When Fe4Rh2Pd3 (P-3m1, #164) is calculated with DFT (r2SCAN), the magnetization M is 1.80 μB per atom.
When Sb substituting for Se (site 1 of 4) in Pt5Se8Te2 (P-1) (1 in 16) is calculated with BEEF-vdW, the substitution energy is 0.04 eV.
We ran hybrid DFT (HSE06) on CaCoIrGe2 (I-4m2, #119) and found that its size of the largest magnetic moment inside any cobalt atomic sphere is 1.57 μB.
We ran hybrid DFT (HSE06) on Ba5Si8O21 (C2/c) and found that its optical permittivity ε_opt is 2.59, its index of refraction (n) is 1.61, its double refraction is 0.023, its reflectance R (hν < Eg) is 0.054 and its clamped-ion polarisability is 44.0 Å³ per formula unit.